Sn<sub>2</sub>Zn<sub>2</sub>Sb<sub>3</sub>P (C2, no. 5) | r2SCAN+rVV10 | valence-band separation E<sub>v1</sub> − E<sub>v2</sub> 0.03 eV
FeC<sub>6</sub>N<sub>6</sub>H<sub>4</sub> (P2<sub>1</sub>/c, no. 14) | r2SCAN+rVV10 | valence-band separation E<sub>v1</sub> − E<sub>v2</sub> 0.00 eV
C10H6N4O4S2 (P21/c) | r2SCAN+rVV10 | valence-band separation E<sub>v1</sub> − E<sub>v2</sub> 0.00 eV
PbCd<sub>2</sub>Rb<sub>4</sub>Ge (Amm2, no. 38) | r2SCAN | valence-band separation E<sub>v1</sub> − E<sub>v2</sub> 0.46 eV